DFT results

Cd3Al2Sn3As8 [P-42m, no. 111] / r2SCAN+rVV10 / unit cell volume (64 atoms) 1700 Å³
ZrPd2Cu [I4/mmm, no. 139] / EAM (force field) (remark: doubtful: it relaxed to a cell whose proportions differ from the given one's by over 8%) / unit cell volume (Z = 2) 128.5 Å³ / volume per atom 16.06 Å³
BaAg2ThI8 [P-1, no. 2] / r2SCAN+rVV10 / unit cell volume (Z = 1) 508.6 Å³ / volume per atom 42.38 Å³
Ba2Rh4InSn3 [P-4m2] / r2SCAN / unit cell volume 233.0 Å³ / number of formula units Z 1 / volume per atom 23.30 Å³
Ag2Sn [C2/c, no. 15] / SOGGA11 / unit cell volume (Z = 4) 254.6 Å³
Nb3As2Se5 [P4_2/mnm, no. 136] / r2SCAN / unit cell volume (40 atoms) 768.0 Å³
Li3PS2O2 [Fmm2] / MACE-MPA-0 (machine-learned potential) (remark: doubtful: it relaxed to a cell whose proportions differ from the given one's by over 8%) / unit cell volume 460.8 Å³ / number of formula units Z 4
TaMoW2B2 [Cmmm] / r2SCAN / unit cell volume (24 atoms) 301.7 Å³ / volume per atom 12.57 Å³
Sr2LaO3 [P-3m1, no. 164] / r2SCAN / unit cell volume 1336 Å³ / number of formula units Z 13 / volume per atom 17.13 Å³
In6PAs4Sb [R3, no. 146] / MACE-MPA-0 (machine-learned potential) / unit cell volume (hexagonal axes) 1081 Å³ / number of formula units Z 3 / volume per atom 30.04 Å³
monoclinic gallium(III) selenide / AM05 / unit cell volume (Z = 4) 502.0 Å³ / volume per atom 25.10 Å³
IrPS [Pca2_1, no. 29] / r2SCAN+rVV10 / unit cell volume 181.0 Å³ / number of formula units Z 4
RbLiO [P4/nmm, no. 129] / r2SCAN / unit cell volume 93.72 Å³ / number of atoms in the cell 6
hexagonal nickel selenide / WC / unit cell volume 60.88 Å³ / number of formula units Z 2 / volume per atom 15.22 Å³
Ga2AlN2Sb [P3m1, no. 156] / r2SCAN / unit cell volume (Z = 2) 196.4 Å³
TaNbS4 [R3m] / SCAN+rVV10 / unit cell volume (hexagonal axes) 346.3 Å³ / number of atoms in the cell 18
magnesium aluminate (MgAl2O4) [I4/mmm, no. 139] / rigid-ion Morse (force field) / unit cell volume (14 atoms) 137.0 Å³
BaSrZnSeO6 [F-43m, no. 216] / BLYP+D3(BJ) / unit cell volume (40 atoms) 516.9 Å³
LaAuOS [Cmme, no. 67] / PBEsol / unit cell volume (Z = 4) 300.4 Å³
HfTaIn4 [P4/mmm, no. 123] / PBEsol / unit cell volume 130.7 Å³ / number of formula units Z 1
Al5P3As2 [Imm2] / PET-OMat-S (machine-learned potential) / unit cell volume 437.6 Å³ / number of formula units Z 2 / volume per atom 21.88 Å³
Cd3HgSeS3 [Pm] / Stillinger-Weber (force field) / unit cell volume (8 atoms) 204.7 Å³ / volume per atom 25.58 Å³
La2ScGaO6 [P2_1/c, no. 14] / MACE-MPA-0 (machine-learned potential) / unit cell volume 256.9 Å³ / number of atoms in the cell 20 / volume per atom 12.84 Å³
MnGe4 [Im-3m, no. 229] / PBEsol / unit cell volume (Z = 2) 177.4 Å³
α-lithium gallate / LDA / unit cell volume (hexagonal axes, 12 atoms) 101.4 Å³
Ta2O3F3 [I213] / PBEsol / unit cell volume (32 atoms) 495.7 Å³
La2CoIr3B4C2 [P4_2/nnm, no. 134] / r2SCAN / unit cell volume (Z = 2) 306.8 Å³
Sb2O2Te [I4/mmm, no. 139] / r2SCAN+rVV10 / unit cell volume 184.1 Å³ / number of atoms in the cell 10
Sc5N4 [I4/m, no. 87] / r2SCAN / unit cell volume (18 atoms) 230.6 Å³ / volume per atom 12.81 Å³
Gd2USe5 [Pnma, no. 62] / r2SCAN / unit cell volume (Z = 4) 802.9 Å³
rhodium monohydride (RhH) [Fm-3m, no. 225] / r2SCAN / unit cell volume (8 atoms) 64.96 Å³ / volume per atom 8.120 Å³
MgGa2SiAs4 [I2_12_12_1, no. 24] / r2SCAN+rVV10 / unit cell volume (32 atoms) 730.2 Å³